Simulation summary

r²SCAN gives tetragonal MnFePt2 (No. 119) a cell volume (Z = 2) of 114.9 Å³ and a volume per atom of 14.36 Å³. PBEsol predicts that Hg2Zn2Se3Te (Cm) has a cell volume (16 atoms) of 429.0 Å³. r2SCAN+rVV10 predicts that monoclinic Ba2Au (No. 12) has a cell volume of 517.1 Å³, a number of atoms in the cell of 12 and a volume per atom of 43.09 Å³. SevenNet-0 (machine-learned potential) predicts that hexagonal YAgSn (No. 186) has a cell volume (Z = 2) of 145.0 Å³ and a volume per atom of 24.17 Å³. HSE06 predicts that monoclinic Sr3Ca3Pt3AgAu2 (No. 5) has a cell volume (24 atoms) of 637.7 Å³. r2SCAN+rVV10 gives Cs2MgTe2 (Pnnm) a cell volume of 941.6 Å³ and a number of formula units Z of 4. PET-OMAD-S (machine-learned potential) predicts that hexagonal ZnSn3 (No. 194) has a cell volume of 190.7 Å³ and a number of formula units Z of 2. r2SCAN+rVV10 predicts that orthorhombic NaInGe2 (No. 20) has a cell volume (16 atoms) of 372.5 Å³. PBE+D3 gives tetragonal Zn7S5Se2 (No. 119) a cell volume (Z = 2) of 585.2 Å³. MACE-MPA-0 (machine-learned potential) predicts that trigonal ZrSi3C2Ge2 (No. 156) has a cell volume (Z = 1) of 121.0 Å³ and a volume per atom of 15.13 Å³. PBEsol predicts that tetragonal TiNbCo4 (No. 91) has a cell volume (24 atoms) of 286.5 Å³. r²SCAN gives monoclinic Co2Pt3Ni3 (No. 8) a cell volume (Z = 2) of 203.4 Å³.